Computed values

* LaCoPd2Ga4 (space group R-3m): DFT-r2SCAN EFG tensor eigenvalue Vzz for La 5.88 ×10²¹ V/m², asymmetry parameter η of the La EFG tensor 0.02, absolute value of the nuclear quadrupole coupling constant of lanthanum 29.3 MHz, highest La NQR frequency 6.27 MHz, EFG tensor eigenvalue Vzz for Co 0.83 ×10²¹ V/m², asymmetry parameter η of the Co EFG tensor 0.11
* monoclinic hafnium dioxide (space group P2₁/c), Nᵢ-Nb(Hf): DFT-r2SCAN (remark: Nb_Hf–N_i(-2) can rearrange into a lower defect; Nb_Hf–N_i can rearrange into a lower defect) (2−/0) transition level above the valence band 2.59 eV
* SrIrAl₄ (space group Pmma): DFT-r2SCAN volume-normalised absorption cross-section of a small spherical particle in water over 400–700 nm 11 μm²/μm³, volume-normalised absorption cross-section of a small spherical particle in water over 700–1350 nm 5.8 μm²/μm³
* Mg₄Pd₂Ag₃ (space group P-3m1), point defect Cd(Mg) (next to 7 Ag, 4 Mg and 3 Pd), 1 of 16 replaced: r²SCAN+SOC D(E) averaged from about 0.4 eV below to about 0.4 eV above EF 0.331 states/eV per atom